{"compound": "CoCuTl₂Cl₆", "space_group": "Cmc2₁", "method": "r2SCAN+U+rVV10", "volume of the unit cell [Å³]": 909.6, "number of formula units Z": 4}
{"compound": "EuSrBr₄", "space_group": "P2/m", "method": "r2SCAN+rVV10", "unit cell volume [Å³]": 210.9, "number of atoms in the cell": 6}
{"compound": "YNiAl4Ge2", "space_group": "R-3m", "method": "r2SCAN+rVV10", "cell volume V (hexagonal axes, Z = 3) [Å³]": 439.6}
{"compound": "NbVFe", "space_group": "Imma", "method": "DFT-HSE06", "cell volume V [Å³]": 162.6, "number of formula units Z": 4}
{"compound": "Li₂GeO₃", "space_group": "Cmc2₁", "method": "r2SCAN+D4", "volume of the unit cell (Z = 4) [Å³]": 250.6}
{"compound": "MoW", "space_group": "Cmmm", "method": "DFT-PBEsol", "volume of the conventional unit cell (4 atoms) [Å³]": 62.24}
{"compound": "KInCl4", "space_group": "I41/a", "method": "DFT-r2SCAN", "conventional cell volume [Å³]": 724.3, "number of formula units Z": 4}
{"compound": "Al₄NiCuRh₆", "space_group": "I4/mmm", "method": "DFT-PBEsol", "unit cell volume [Å³]": 309.1, "number of formula units Z": 2}
{"compound": "Zn₃Fe₄", "space_group": "I4/mmm", "method": "DFT-r2SCAN", "remark": "doubtful", "unit cell volume (14 atoms) [Å³]": 177.2, "volume per atom [Å³]": 12.66}
{"compound": "MgK₂Cl₂I₂", "space_group": "I4/mmm", "method": "DFT-HSE06", "volume of the unit cell (Z = 2) [Å³]": 457.8}
{"compound": "TbIrP", "space_group": "I41md", "method": "DFT-r2SCAN", "cell volume V (Z = 4) [Å³]": 224.5, "volume per atom [Å³]": 18.71}
{"compound": "Zn₂Ni₄HfGe", "space_group": "P4/mmm", "method": "DFT-r2SCAN", "unit cell volume (8 atoms) [Å³]": 102.1}